DFT results

triclinic potassium tin selenide (K$_2$SnSe$_3$) (P-1) by hybrid DFT (HSE06) -> calculated direct band gap 2.61 eV
Li2Sr6Cr2ON8 (P-1) by DFT (r2SCAN) -> ΔE(VB1–VB2) 0.03 eV
AgF2H (R-3m), (11-20) surface, 3.7 Å film by DFT-PBEsol -> surface formation energy 0.2 J m-2
tetragonal Li-Y-Sn-Bi compound LiYSnBi (P4/nmm), wavelength: 1550, thickness: 10 by DFT (r2SCAN) -> smallest principal value of ħω_p 2.43 eV, second-highest principal plasma energy divided by the highest 1, power reflection coefficient at 1550 nm 77 %, plasmonic quality factor −ε$_1$/ε$_2$ at 1550 nm 1.57, L* 68, redness (a*) 1